1. Co4InGe6 [I-42m], (001) surface: r²SCAN (remark: on (001), N next to Ge, H to Co and In) energy barrier for NH3 dissociation from the molecularly adsorbed state (r²SCAN) 1.04 eV, activation barrier E_a for dissociative adsorption of NH3(g) calculated with the r2SCAN functional 0.51 eV, r2SCAN TS energy for NH3 dissociation relative to the gas-phase molecule and clean surface 0.511 eV
2. tetragonal ZnNi2O4(110) [I4_1/a]: r²SCAN (remark: on (110), N next to Ni, H to Ni and O) energy barrier for NH3 dissociation from the molecularly adsorbed state (r²SCAN) 1.31 eV, r2SCAN TS energy for NH3 dissociation relative to the gas-phase molecule and clean surface -0.153 eV
3. ZrTiN2 [P4/mmm], (110) surface: r²SCAN (remark: on (110), N next to Zr, H to N and Zr) energy barrier for NH3 dissociation from the molecularly adsorbed state (r²SCAN) 0.81 eV, r2SCAN TS energy for NH3 dissociation relative to the gas-phase molecule and clean surface -0.039 eV